With r2SCAN+U, we obtain for Sr2CaNpO6 (space group P21/c, No. 14) a unit cell volume of 301.4 Å³ and a number of atoms in the cell of 20.

Calculations on Mg2Ta3In3Bi7 (space group P4/nmm, No. 129) with DFT (r2SCAN) yield a cell volume V of 869.4 Å³, a number of formula units Z of 2 and a volume per atom of 28.98 Å³.

Calculations on CrPt4CoP (space group P4/mmm, No. 123) with BEEF-vdW (remark: doubtful) yield a unit-cell volume (7 atoms) of 104.5 Å³ and a volume per atom of 14.92 Å³.

Calculations on In2CS (space group R3m, No. 160) with MACE-MPA-0 (machine-learned potential) yield a unit cell volume (hexagonal axes, Z = 3) of 255.4 Å³ and a volume per atom of 21.29 Å³.

Calculations on SnBiSbTe4 (space group R3m, No. 160) with rVV10 yield a cell volume V (hexagonal axes, Z = 3) of 730.4 Å³ and a volume per atom of 34.78 Å³.

Calculations on Ba2In2Sb2P (space group P-1, No. 2) with r2SCAN+rVV10 yield a volume of the conventional unit cell of 219.7 Å³, a number of atoms in the cell of 7 and a volume per atom of 31.39 Å³.

With DFT (r2SCAN), we obtain for KAuSb (space group Pmmn, No. 59) a unit-cell volume (Z = 4) of 387.8 Å³.

Calculations on Ga2SbBi (space group P-4m2, No. 115) with r2SCAN0 yield a volume of the unit cell of 118.9 Å³, a number of formula units Z of 1 and a volume per atom of 29.72 Å³.